DFT results

[HSE06 + SOC] SrCaP2 (space group P-62m): undoped Seebeck coefficient (a, 600 K) = 579 μV/K, undoped Seebeck coefficient (a, 900 K) = 446 μV/K, undoped Seebeck coefficient (c, 600 K) = -554 μV/K, undoped Seebeck coefficient (c, 900 K) = -414 μV/K
[r²SCAN] rhombohedral ReAgCl6 (space group #148): states at the Fermi level per eV per atom of its element (Ag 4d) = 0.25, states at the Fermi level per eV per atom of its element (Re 5d) = 1.61, states at the Fermi level per eV per atom of its element (Cl 3p) = 0.30
[r2SCAN with HSE06 band edges] monoclinic GaLa2N3 (space group #15), Zr-for-La substitution (Zr_La), site 8f at 0.24 0.21 0.85 (remark: further charges may be stable): emission width at 300 K (hole capture at charge 0) = 0.37 eV
[r²SCAN] Rh3Sn (space group P63/mmc): unscreened plasma energy of free electrons = 4.10 eV, least unscreened plasma energy over polarisations = 3.45 eV, lowest plasmon = 18.89 eV, plasmonic quality −ε1/ε2 at 633 nm = 0.15, sunlight absorbed by an opaque piece = 35 %, daylight through a 10 nm film = 15 %
[r²SCAN] Nb2MoZn (space group P4/mmm), -2.25% uniaxial strain along [110]: lattice constant a = 3.254 Å, lattice constant c = 6.158 Å, density = 8.845 g/cm³, mean distance to the nearest neighbour = 2.735 Å, shortest distance from Mo to its first shell of neighbours = 2.728 Å, longest distance from Mo to its first shell of neighbours = 3.254 Å
[r²SCAN] rhombohedral Co9ZrSc2 (space group #166): field gradient Vzz (Sc) = 0.33 ×10²¹ V/m², field gradient's asymmetry (Sc) = 0.00, quadrupole coupling size (Sc) = 1.77 MHz, highest NQR line (Sc) = 0.379 MHz, field gradient Vzz (Zr) = 8.37 ×10²¹ V/m², field gradient's asymmetry (Zr) = 0.00
[r2SCAN+U and HSE06] perovskite CrNdO3: strongest infrared line = 436 cm-1, strongest infrared line's intensity = 707 km/mol, total infrared intensity = 4760 km/mol, highest polar longitudinal frequency = 711 cm-1
[r2SCAN+rVV10] Pnnm Zr2Se(010) on P-3m1 CaZn2As2(0001): shortest distance across = 2.60 Å, interface dipole = -0.0340 eV
[r2SCAN+U] tetragonal Cu2CmO4 (space group #88): electrons per atom (filled shells, Cu 3d) = 9.2, band centre from the valence band top (filled shells, Cu 3d) = -4.15 eV, electrons per atom (filled shells, Cm 6d) = 1.2, band centre from the valence band top (filled shells, Cm 6d) = -3.51 eV, electrons per atom (filled shells, Cm 5f) = 7.1, band centre from the valence band top (filled shells, Cm 5f) = -0.83 eV
[r2SCAN+rVV10 shifted to the HSE06 gap] triclinic C18H12CuIN6S2 (space group #2): theoretical onset above band gap = 0.02 eV, onset of direct absorption at 10 per μm = 4.35 eV, direct absorption at 589 nm = 1.4 per μm, efficiency of an ideal solar cell 0.5 μm thick by direct absorption = 17.6 %
[r2SCAN+rVV10] CuAu-I-type Ga2SbAs, (112) surface: surface energy = 0.71 J/m²
[r²SCAN] monoclinic CrP4 (space group #15): spin moment of Cr = 1.54 μB
[GGA-PBEsol] monoclinic FeMnCa4N4 (space group #8) (remark: not the ground state): bulk modulus = 84 GPa
[r²SCAN] tetragonal GaPt4MgSc2 (space group #123): resistivity times mean free path along worst axis = 69.3 ×10⁻¹⁶ Ω m²
[r2SCAN+U+rVV10] trigonal CrBaCsCl6 (space group #149): site moments (Cr) = 2.75 μB
[r2SCAN+U+rVV10] triclinic Fe2HgRbI8 (space group #1): electrons per atom (filled shells, I 5p) = 5.5, band centre from the valence band top (filled shells, I 5p) = -1.58 eV